First-principles data

Q: What does r2SCAN+U give for hexagonal Mn2Mo3O8 (space group P63mc, #186)?
A: The largest altermagnetic splitting is 0.10 eV and the lead of the best altermagnetic order over the best other is 0.0 meV per magnetic atom.

Task: estimate the r2SCAN+U result for GaV2O4 (space group I41/amd).
Answer: largest altermagnetic splitting 0.31 eV and mean altermagnetic splitting 0.068 eV